First-principles data

Compound	Symmetry	Method	Result
strontium metaborate (SrB2O4)	P2_1/c	r2SCAN meta-GGA	unit cell volume 282.0 Å³; number of atoms in the cell 28
BaPt2Al2	I4/mmm	DFT (PBEsol)	volume of the unit cell 206.7 Å³; number of atoms in the cell 10